Tl3CePm2S6 (C2/m) / r2SCAN+rVV10 / nearest-neighbour Pm–S distance 2.83 Å / nearest-neighbour Ce–S distance 2.85 Å / nearest-neighbour Tl–S distance 3.22 Å
CaNi2RuGa4 (R-3m) / r²SCAN / nearest-neighbour Ni–Ga distance 2.45 Å / nearest-neighbour Ru–Ga distance 2.54 Å / nearest-neighbour Ca–Ga distance 3.07 Å
La3Au2Sb3 (P63/mmc) / r2SCAN+rVV10 / nearest-neighbour Au–Sb distance 2.81 Å / nearest-neighbour La–Au distance 3.09 Å / nearest-neighbour La–Sb distance 3.27 Å
orthorhombic CuMg14VO16 (No. 47) / r2SCAN+U / nearest-neighbour Mg–O distance 2.03 Å / nearest-neighbour Cu–O distance 2.09 Å / nearest-neighbour V–O distance 2.09 Å
hexagonal URuAl (No. 189) / r²SCAN / nearest-neighbour Ru–Al distance 2.60 Å / nearest-neighbour U–Ru distance 2.90 Å
orthorhombic niobium(V) fluoride (NbF5) (No. 26) / r2SCAN+rVV10 / nearest-neighbour Nb–F distance 1.83 Å
orthorhombic Mg3Ni4P4 (No. 71) / r²SCAN / nearest-neighbour Ni–P distance 2.25 Å / nearest-neighbour Mg–P distance 2.65 Å
hexagonal ZrPo (No. 194) / r²SCAN / nearest-neighbour Zr–Po distance 3.02 Å